First-principles data

The point defect Si_N in Sr3Co(CN)3 in P63/m was studied in r²SCAN with HSE06 band edges (remark: further charges may be stable), where its (0/−1) level relative to the valence band maximum equals 0.81 eV and its (0/−1) level's depth below the conduction band minimum equals 0.88 eV.